We ran r²SCAN+rVV10 on cubic YPt$_{2}$(100)/orthorhombic Bi$_{2}$SiO$_{5}$(100) and found that its shortest distance across the interface is 2.18 Å.